Calculated properties

Q: What does HSE06 give for the (11-1) surface of Be2Ge2As3P (C2) (ending in BeAs over GeAs, from the bulk band edges)?
A: The E_vac − E_CBM is 4.05 eV.

Q: What does r2SCAN give for tetragonal AlNi14Nb (P4/mmm, No. 123)?
A: The Al quadrupolar coupling constant CQ (absolute value) is 0.266 MHz and the highest pure quadrupole resonance frequency of aluminum is 0.080 MHz.

Task: estimate the r2SCAN result for tetragonal Ga2Ta5Ge (I4/mcm, No. 140).
Answer: L* value 75, CIE a* 0.00, CIELAB b* 3 and CIELAB chroma 3

Q: What does r2SCAN give for ZrCuSiAs-type LaMnAsO (P4/nmm)?
A: The vibrational contribution to the free energy at 50 K is 38 meV/atom, the vibrational contribution to the free energy at 100 K is 35 meV/atom, the vibrational contribution to the free energy at 200 K is 18 meV/atom, the vibrational contribution to the free energy at 298 K is -9 meV/atom, the vibrational contribution to the free energy at 600 K is -132 meV/atom and the vibrational contribution to the free energy at 1000 K is -354 meV/atom.

Task: estimate the r2SCAN result for monoclinic GaZnBa (C2/m, No. 12).
Answer: Zn quadrupolar coupling constant CQ (absolute value) 14.3 MHz, highest pure quadrupole resonance frequency of zinc 4.12 MHz, principal EFG component Vzz at the Ga site 2.70 ×10²¹ V/m², asymmetry parameter η of the Ga EFG tensor 0.54, Ga quadrupolar coupling constant CQ (absolute value) 11.2 MHz and highest pure quadrupole resonance frequency of gallium 5.85 MHz

Task: estimate the r2SCAN with HSE06 band edges result for PtSn2 on AlP(110) (remark: this method failed its lab check).
Answer: barrier height ΦBn 0.89 eV and barrier height ΦBp 1.37 eV

Task: estimate the r2SCAN+rVV10 result for CuCdSi3Sb5 (P1) (temperature: 300).
Answer: r2SCAN-BTE phonon thermal conductivity at 300 K, maximised over all directions 8.63 W m-1 K-1, κL (avg., isotopically pure, 300 K, r2SCAN-BTE) 8.33 W m-1 K-1, four-phonon scattering rate of heat-carrying phonons normalized to their total rate at 300 K (Boltzmann equation, r2SCAN functional) 11.5 %, phonon mean free path at which the normalized cumulative κL reaches 0.5 (BTE with r2SCAN, T = 300 K) 266.8 nm, lattice thermal conductivity κa at 300 K from r2SCAN BTE calculations 8.51 W m-1 K-1 and lattice thermal cond. κ_latt ∥ b (T = 300 K, r2SCAN, Boltzmann eq.) 8.05 W m-1 K-1

Task: estimate the HSE06 result for silicon substituting for germanium (SiGe) (site 1 of 3) in orthorhombic AgPd3La2Ge4 (C222, No. 21) (1/12 substitution).
Answer: mean density of states in a window of roughly ±0.4 eV centred on EF 0.378 states/eV per atom

Task: estimate the r2SCAN result for orthorhombic RuUS3 (Pnma, No. 62).
Answer: elastic stiffness C11 245 GPa, elastic stiffness C12 77.3 GPa, elastic stiffness C13 99.1 GPa, elastic stiffness C22 205 GPa, elastic stiffness C23 62.3 GPa and elastic stiffness C33 139 GPa

Q: What does r2SCAN+rVV10 with HSE06 band edges give for nickel substituting for tin (NiSn) in orthorhombic SnNa2K3P3 (Cmce, No. 64) (at the allowed chemical potentials that minimize its formation energy)?
A: The formation energy ΔEf with the Fermi level at the center of the bandgap is 1.82 eV.

Q: What does PBEsol give for orthorhombic Ru4OsCrTa6 (Immm, No. 71)?
A: The E_f is -0.28 eV atom⁻¹.

Task: estimate the rVV10 result for rhombohedral WTe3Se8 (R-3m, No. 166) (external pressure of 4 GPa) (remark: without LO-TO splitting).
Answer: maximum zone-center phonon frequency (no LO-TO splitting) 207 cm^-1

Q: What does PBEsol give for arsenic substituting for sulfur (AsS) in orthorhombic Cd4STe3 (Amm2, No. 38) (1/4 substitution)?
A: The calculated largest energy gap near the Fermi level is 0.338 eV and the calculated highest occupied to lowest unoccupied eigenvalue gap is 0.000 eV.

Task: estimate the r2SCAN result for rhombohedral RhYCa3O6 (R-3c, No. 167) (T/K = 300).
Answer: lattice thermal conductivity κL of an individual 100 nm crystallite along the a axis 2.3 W m-1 K-1, single-grain lattice thermal conductivity κl (b axis, 100 nm grain) 2.3 W m-1 K-1 and κL along c in a single 100 nm grain 4.4 W m-1 K-1

Q: What does r2SCAN give for tetragonal Ga5PdY (P4/mmm, No. 123)?
A: The intraband plasma frequency is 6.06 eV, the vF,rms is 8.87 ×10⁵ m/s, the ρ0λ product is 12.5 ×10⁻¹⁶ Ω m², the min. plasma freq. is 4.39 eV, the largest principal value of ωp is 6.74 eV and the ρ × λ (best axis) is 10.3 ×10⁻¹⁶ Ω m².

Q: What does r2SCAN give for hexagonal PdCoGe (P-62m, No. 189)?
A: The E_f is -0.21 eV atom⁻¹.